{"formula": "orthorhombic Ni2MnFe", "sg": "Pmma, no. 51", "case": "(2,2) superlattice", "xc": "PET-OMat-S (machine-learned potential)", "remark": "not the ground state; doubtful: it relaxed to a cell whose proportions differ from the given one's by over 8%", "compression modulus [GPa]": 124}